Calculated properties

DFT (r2SCAN) run on Ba2Sr3Ca7 (P2/m, no. 10) finished: maximum ρλ over the transport axes = 87.7 ×10⁻¹⁶ Ω m², current spin polarization = 3 %
DFT (r2SCAN) run on YZrGa4 (I-4m2) finished: σ_abs/V for a small spherical nanoparticle in water at λ = 400–700 nm = 12 μm²/μm³, σ_abs/V for a small spherical nanoparticle in water at λ = 700–1350 nm = 6.1 μm²/μm³